DFT results

tetragonal AgScSe$_{2}$ (silver scandium selenide) [I$\bar{4}$2d, #122] / DFT-PBEsol / electron band mass: 0.95 m_e
Zn2ZrO4 [Pbam] / MS1 / electron band mass: 0.36 m_e